Computed values

MgSn2Se3 in C2/m, C2/m order by HSE -> volumetric mass density 5.482 g/cc, avg. NN distance r_NN 2.831 Å, lattice constant a 7.191 Å, cell length b 12.37 Å, c 7.199 Å, interaxial angle β in the conventional cell 109.4 deg
orthorhombic S6 Ta3 Te2 W1 in Imm2, no. 44 by r2SCAN+rVV10 -> volumetric mass density 7.65 g/cc
monoclinic B4 Mn3 O12 Sr1 in C2, no. 5 by r2SCAN+U -> volumetric mass density 4.04 g/cc
cubic Nb7 Ru1 in Im3̄m, no. 229 by GGA-PBEsol -> volumetric mass density 9.256 g/cc, avg. NN distance r_NN 2.797 Å, lattice constant a 6.460 Å, avg. NN distance at the Nb site (8 neighbors) 2.797 Å
LaInS3 in Cmc21 by r2SCAN+D3(BJ) -> volumetric mass density 4.123 g/cc, avg. NN distance r_NN 2.537 Å, lattice constant a 4.210 Å, cell length b 19.80 Å, c 6.764 Å, avg. NN distance at the La site (6 neighbors) 2.880 Å [experimental value: LaInS3 (orthorhombic, Pbam): density 4.65 g/cm³ (directly measured density)]
orthorhombic Ba1 H2 in Pnma, no. 62 by r²SCAN -> volumetric mass density 4.17 g/cc, signed distance to the hull of all other phases (positive above) -225 meV/atom, atomization energy per atom 2.87 eV per atom [experimental value: density 4.21 g/cm³ (273 K, printed as specific gravity)]
monoclinic C7 K16 N14 O2 Zn1 in C2/m, no. 12 by r2SCAN+rVV10 -> volumetric mass density 2.34 g/cc, signed distance to the hull of all other phases (positive above) 15 meV/atom, atomization energy per atom 4.31 eV per atom
monoclinic Ge1 La1 Rh1 in P2₁/c, no. 14 by r²SCAN -> volumetric mass density 7.95 g/cc, signed distance to the hull of all other phases (positive above) -1 meV/atom, atomization energy per atom 5.40 eV per atom, total density of states (TDOS) at E_F 0.27 per eV per atom
orthorhombic Cd1 Sb2 Sn1 in Pmn2₁, no. 31 by r²SCAN -> volumetric mass density 5.594 g/cc, avg. NN distance r_NN 2.800 Å
tetragonal Ge3 K4 Pb1 in I4̄, no. 82 by r²SCAN -> volumetric mass density 3.60 g/cc, signed distance to the hull of all other phases (positive above) 18 meV/atom, atomization energy per atom 2.52 eV per atom
orthorhombic N1 P1 Se1 in Pca2₁, no. 29, spin-restricted by r2SCAN+rVV10 -> volumetric mass density 4.11 g/cc, atomization energy per atom 3.76 eV per atom
monoclinic Mg1 Se3 Zn2 in Cc, no. 9 by r²SCAN -> volumetric mass density 4.54 g/cc, signed distance to the hull of all other phases (positive above) 13 meV/atom, atomization energy per atom 3.09 eV per atom
GaSe2 in P-1 by r²SCAN -> volumetric mass density 4.62 g/cc, signed distance to the hull of all other phases (positive above) 83 meV/atom, atomization energy per atom 3.13 eV per atom
tetragonal Ir8 Si1 in I4/mmm, no. 139 by r²SCAN -> volumetric mass density 20.57 g/cc, avg. NN distance r_NN 2.667 Å, lattice constant a 8.086 Å, c 3.866 Å, avg. NN distance at the Ir site (12 neighbors) 2.709 Å
non-crystalline germanium-antimony-tellurium (17 at.% Ge, 49 at.% Sb and 34 at.% Te) by r2SCAN+rVV10 (remark: a learned potential made the glass) -> gravimetric density 5.923 g/cc, Young's modulus 29.278 GPa, mean number of nearest neighbours 2.976, average bond length d_avg 2.815 Å, formation energy 0.074 eV per atom
non-crystalline Al₂₀.₂Ge₁₄.₇Si₁.₈O₆₃.₃ by r2SCAN+rVV10 (remark: a learned potential made the glass) -> gravimetric density 3.787 g/cc, Young's modulus 105.841 GPa, mean number of nearest neighbours around a cation 4.569, average bond length d_avg 1.799 Å, formation energy -2.538 eV per atom
non-crystalline germanium-arsenic-selenium (11 at.% Ge, 11 at.% As and 78 at.% Se) by r2SCAN+rVV10 (remark: a learned potential made the glass) -> specific mass 4.23 g/cc
AuSb3 in R-3m by r2SCAN+rVV10 -> volumetric mass density 9.15 g/cc, signed distance to the hull of all other phases (positive above) 43 meV/atom, atomization energy per atom 3.05 eV per atom, total density of states (TDOS) at E_F 0.45 per eV per atom
tetragonal Ga2 Pd2 U1 in I4/mmm, no. 139 by GGA-PBEsol -> volumetric mass density 11.20 g/cc, avg. NN distance r_NN 2.608 Å, lattice constant a 4.003 Å, c 10.93 Å, avg. NN distance at the Ga site (5 neighbors) 2.493 Å
triclinic Au2 Co1 Te5 in P1̄, no. 2 by r2SCAN+rVV10 -> volumetric mass density 8.71 g/cc, signed distance to the hull of all other phases (positive above) 24 meV/atom, atomization energy per atom 3.24 eV per atom, total density of states (TDOS) at E_F 0.25 per eV per atom
2H-CdI₂ in P3̄m1, no. 164 by r2SCAN+rVV10 -> volumetric mass density 5.604 g/cc, avg. NN distance r_NN 3.002 Å, lattice constant a 4.257 Å, c 6.915 Å, avg. NN distance at the Cd site (6 neighbors) 3.002 Å [experimental value: density 5.67 g/cm³ (α (C6)), a = 4.24, c = 6.855 Å]
GaTiPN4 in I-4 by r²SCAN -> volumetric mass density 4.08 g/cc, signed distance to the hull of all other phases (positive above) 108 meV/atom, atomization energy per atom 5.16 eV per atom
non-crystalline nickel-boron-phosphorus (60 at.% Ni, 18 at.% B and 22 at.% P) by r²SCAN (remark: a learned potential made the glass) -> gravimetric density 6.949 g/cc, mean number of nearest neighbours 10.1, average bond length d_avg 2.347 Å, formation energy -0.270 eV per atom
SrYPd2Bi3 in Pmm2 by r²SCAN -> volumetric mass density 8.83 g/cc, signed distance to the hull of all other phases (positive above) 30 meV/atom, atomization energy per atom 3.80 eV per atom, total density of states (TDOS) at E_F 0.39 per eV per atom
trigonal Ir1 Li17 O36 Ta18 in P3̄m1, no. 164 by r²SCAN -> volumetric mass density 9.87 g/cc, signed distance to the hull of all other phases (positive above) 129 meV/atom, atomization energy per atom 6.34 eV per atom
cubic P3 Pt1 in Im3̄, no. 204 by r²SCAN -> volumetric mass density 7.08 g/cc, signed distance to the hull of all other phases (positive above) 154 meV/atom, atomization energy per atom 4.40 eV per atom, total density of states (TDOS) at E_F 0.46 per eV per atom
tetragonal SnO by r2SCAN+rVV10 -> volumetric mass density 6.52 g/cc, atomization energy per atom 4.58 eV per atom [experimental value: density 6.45 g/cm³ (tetragonal, 298 K), cohesive energy 837.1 kJ/mol (atomisation enthalpy at 298 K)]
triclinic Lu2 O4 Sn1 in P1̄, no. 2 by r2SCAN+rVV10 -> volumetric mass density 8.26 g/cc, signed distance to the hull of all other phases (positive above) 113 meV/atom, atomization energy per atom 6.55 eV per atom
CTe2 in Cmce by HSE06+D3 -> volumetric mass density 3.958 g/cc, avg. NN distance r_NN 1.899 Å, lattice constant a 7.355 Å, cell length b 6.453 Å, c 9.449 Å, mean radius of the first coordination shell around the tellurium site 1.899 Å
triclinic O6 Pd1 V2 in P1̄, no. 2 by r²SCAN -> volumetric mass density 4.90 g/cc, signed distance to the hull of all other phases (positive above) 18 meV/atom, atomization energy per atom 5.43 eV per atom
rhombohedral Ba6 O1 S1 Si2 in R3̄, no. 148 by r2SCAN+rVV10 -> volumetric mass density 4.47 g/cc, signed distance to the hull of all other phases (positive above) 84 meV/atom, atomization energy per atom 4.16 eV per atom
cubic C4 Nb3 Zr1 in Pm3̄m, no. 221 by r²SCAN -> volumetric mass density 7.45 g/cc, signed distance to the hull of all other phases (positive above) 27 meV/atom, atomization energy per atom 7.65 eV per atom, total density of states (TDOS) at E_F 0.33 per eV per atom